DFT results

Rb2LiLuF6 [Fm-3m, #225] | r2SCAN meta-GGA | electric field gradient (EFG) V_zz at rubidium nuclei: 0.00 ×10²¹ V/m² | electric field gradient (EFG) V_zz at lithium nuclei: 0.00 ×10²¹ V/m² | electric field gradient (EFG) V_zz at lutetium nuclei: 0.00 ×10²¹ V/m² | electric field gradient (EFG) V_zz at fluorine nuclei: 2.11 ×10²¹ V/m² | η_Q(F): 0.00
HfZr2B6 [P6/mmm, #191] | PBEsol + SOC | Drude plasma energy: 4.4 eV | square root of the mean-square Fermi velocity: 0.91 ×10⁶ m/s | N(E_F) for both spins: 0.09 per eV per atom | electron-phonon coupling parameter λ_ep: 0.12 | transport electron-phonon coupling constant: 0.12 | phonon energy ħω where cumulative λ_tr(ω) reaches λ_tr/2: 34 meV
MnNi2Ga2 [P-3m1] | r2SCAN meta-GGA | plasma energy ħω_p: 5.71 eV | r.m.s. Fermi speed: 6.57 ×10⁵ m/s | interconnect figure of merit ρλ: 10.2 ×10⁻¹⁶ Ω m² | lowest Drude plasma frequency: 5.54 eV | maximum plasma frequency: 6.03 eV | ρ × λ (best axis): 9.39 ×10⁻¹⁶ Ω m²
MnRhAu2 [I-4m2, #119] | r2SCAN meta-GGA | electric field gradient (EFG) V_zz at manganese nuclei: -1.19 ×10²¹ V/m² | η_Q(Mn): 0.00 | modulus of the manganese nuclear quadrupole coupling e²Qq/h: 9.52 MHz | highest ν_NQR(Mn): 2.86 MHz
Ca2Zn15Ga2 [R-3m, #166] | r2SCAN meta-GGA | ε_2^inter(0.5 eV): 125 | ε_2^inter(0.75 eV): 78 | ε_2^inter(1 eV): 60 | ε_2^inter(1.25 eV): 46 | ε_2^inter(1.5 eV): 38 | ε_2^inter(2 eV): 39
Rh6Sn5B2 [P-62m, #189] | r2SCAN meta-GGA | Drude plasma energy: 3.5 eV | square root of the mean-square Fermi velocity: 0.54 ×10⁶ m/s | Allen–Dynes logarithmically averaged phonon energy: 17 meV | Allen–Dynes root-mean-square phonon frequency ω_2: 25 meV | λ⟨(ħω)²⟩: 120 meV² | phonon energy at which the cumulative electron-phonon coupling λ(ω) reaches half its total: 16 meV
wurtzite InSb [P63mc], (10-10) surface, ending in InSb over InSb | r2SCAN+rVV10 | surface energy per unit area: 0.48 J/m^2
Na2CuAlF7 [Imma, #74] | HSE06 hybrid DFT | maximum absolute site-projected moment within Cu spheres: 0.83 μ_B
Ge(PO4)(OH) [P2_1/c, #14] | r2SCAN meta-GGA | effective mass of conduction electrons along a direction inclined 9° to the reciprocal lattice vector a*: 0.39 m₀ | electron effective mass at 9° from the c axis: 0.50 m₀ | electron m* (∥ b): 0.64 m₀
Fr2NaFeCl6 [Fm-3m, #225] | HSE06 hybrid DFT | magnetic moment: 0.50 μ_B/atom
RhAuSb6 [C2/m, #12] | r2SCAN+rVV10 | electric field gradient (EFG) V_zz at rhodium nuclei: -1.38 ×10²¹ V/m² | η_Q(Rh): 0.82
Y2Mn3RuGe4 [P-4m2, #115] | r2SCAN meta-GGA | shear modulus of elasticity: 63.4 GPa | Young's modulus: 158 GPa | Poisson's ratio: 0.25 | ρ: 6.88 g/cc | bulk modulus under hydrostatic loading: 104 GPa | Ranganathan–Ostoja-Starzewski anisotropy index: 0.03
ScCu2Al [Fm-3m, #225], (100) surface, terminated by a half-occupied layer of Cu over ScAl | r2SCAN meta-GGA | surface relaxation Δz of the outer Cu atoms (relative to the slab center, outward positive): -0.17 angstrom
amorphous 42.6Ta2O5–52.9PbO–4.4Nb2O5 (mol%) | r2SCAN+rVV10 (remark: a learned potential made the glass; this method failed its lab check; its conductivities tend to be low) | 100 K thermal conductivity by the Allen-Feldman (AF) method: 0.281 W m-1 K-1 | 150 K thermal conductivity by the Allen-Feldman (AF) method: 0.370 W m-1 K-1 | 200 K thermal conductivity by the Allen-Feldman (AF) method: 0.435 W m-1 K-1 | 250 K thermal conductivity by the Allen-Feldman (AF) method: 0.483 W m-1 K-1 | 400 K thermal conductivity by the Allen-Feldman (AF) method: 0.563 W m-1 K-1 | 500 K thermal conductivity by the Allen-Feldman (AF) method: 0.589 W m-1 K-1
SrCa3Rh8 [R3m, #160] | r2SCAN meta-GGA | calculated band gap: 0.00 eV
C26H18N4 [P-1, #2] | r2SCAN+rVV10 | shear modulus of elasticity: 5.8 GPa | Young's modulus: 15.0 GPa | Poisson's ratio: 0.29 | ρ: 1.39 g/cc | bulk modulus under hydrostatic loading: 11.7 GPa | Ranganathan–Ostoja-Starzewski anisotropy index: 2.8
rhombohedral CoZrF6 [R-3], (01-12) surface, ending in half a plane of F over 2 F and CoZr, from the bulk band edges | HSE06 hybrid DFT | valence band maximum below the vacuum level: 8.63 eV
Tl2Nb6VCl18 [R-3, #148] | r2SCAN+U | shortest Nb–Cl distance: 2.45 angstrom | shortest V–Cl distance: 2.56 angstrom | shortest Tl–Cl distance: 3.44 angstrom
Sr2Pd4GeBi3 [P-4m2, #115], neutral antisite Pd on the Bi sublattice (4-fold site), 30-atom supercell, referenced to the pure elements | r2SCAN meta-GGA | E_form: 0.41 eV
ZnGd3O [R-3m] | r2SCAN meta-GGA | C33: 131.9 GPa | C44: 53.91 GPa | highest Gamma-point phonon wavenumber of the calculated cell: 398.6 cm-1 | largest single-site spin moment (m_max): 7.096 μ_B | Voigt-Reuss-Hill Poisson ratio ν_VRH: 0.254 | longitudinal sound speed in the polycrystalline material: 4.101 km s⁻¹
rock-salt scandium monoselenide | r2SCAN meta-GGA | K_0: 88 GPa
yuanjiangite (AuSn), 119Sn Mössbauer spectroscopy | r2SCAN meta-GGA | Sn isomer shift δ (vs. CaSnO3 or SnO2): 2.40 mm/s | Sn quadrupole splitting: -0.05 mm/s | electric field gradient (EFG) V_zz at tin nuclei: 0.55 ×10²¹ V/m² | η_Q(Sn): 0.00
Ca3YTi4O12 [Pm, #6] | r2SCAN+U | average QTAIM charge of Ca: 1.60 e | average QTAIM charge of Y: 2.24 e | average QTAIM charge of Ti: 2.30 e | average QTAIM charge of O: -1.35 e
CaLuCo2C2 [P-4m2] | r2SCAN meta-GGA | ΔH_f: -0.17 eV/atom
SrPtAs [P6_3/mmc, #194], (0001) surface, terminated by a half-occupied layer of Sr over PtAs | r2SCAN meta-GGA | surface relaxation Δz of the outer Sr atoms (relative to the slab center, outward positive): -0.40 angstrom
Al2TeSe2 [I4_1md, #109] | r2SCAN+rVV10 | B/G ratio: 1.40 | speed of sound (longitudinal): 3.72 km s⁻¹ | transverse speed of sound: 2.25 km s⁻¹ | v_m: 2.48 km s⁻¹ | Debye characteristic temperature: 243 K | lower limit of lattice thermal conductivity: 0.49 W m-1 K-1
Cs3GdV2O8 [P-3m1, #164] | r2SCAN meta-GGA | valence band effective density of states N_v at 300 K: 3.2e+20 cm⁻³ | energy separation to the next valence band of the same spin: 0.00 eV | ΔE to VB top of opposite spin: 0.06 eV
LaCu2(10-10) (P6/mmm)/InGaZnO4(11-20) (R3m) stack | r2SCAN+rVV10 | shortest nearest-neighbor distance across the interface: 2.18 angstrom | potential step due to the interface dipole: -1.45 eV
AgAlGe2O6 [C2/c, #15], Sr dopant on an Ag site, in equilibrium with the competing phases the host would decompose into | r2SCAN with HSE06 band edges | formation energy with the Fermi level at midgap: 0.68 eV
Ba2NiN2 [I4/mmm, #139] | r2SCAN meta-GGA | m_h* (ab plane): 12 m₀
gadolinium oxyorthosilicate (Gd2SiO5) [C2/c, #15], (20-1) surface, terminated by O over O | r2SCAN meta-GGA | Gd magnetic moment (topmost sites, within atomic spheres): 6.81 μ_B
LiYF4(112) (scheelite type)–RuAl(110) interface | r2SCAN+rVV10 (remark: this method failed a lab check: a work of adhesion's change between two substrates) | ideal work of separation: 0.51 J/m^2 | work of adhesion (capped at twice the metal surface energy): 0.51 J/m^2 | wetting angle θ: 144 °